DFT results

When In_Al in InAlP2 [I-42d, no. 122] (growth conditions giving the lowest defect formation energy) is calculated with r²SCAN with HSE06 band edges, the formation energy with Fermi level at valence band top (charge 0) is 0.11 eV.
When Sc5Ga2Al [I4/mcm] is calculated with r2SCAN meta-GGA (remark: metallic, and in good metals electrons carry most of the heat), the bulk over shear modulus is 1.57, the longitudinal sound speed is 5.97 km/s, the transverse sound speed is 3.50 km/s, the mean sound speed is 3.88 km/s, the Debye temperature is 417 K and the minimum lattice thermal conductivity is 0.94 W/(m K).
When Cr2FeB2 [Immm, no. 71] is calculated with r2SCAN meta-GGA, the resistivity times mean free path along worst axis is 22.3 ×10⁻¹⁶ Ω m².
We ran r2SCAN meta-GGA on Ga2Se2S [Cc, no. 9] and found that its elastic constant (C11) is 55.6 GPa, its elastic constant (C12) is 15.0 GPa, its elastic constant (C13) is 19.3 GPa, its elastic constant (C22) is 48.0 GPa, its elastic constant (C23) is 25.8 GPa and its elastic constant (C33) is 101 GPa.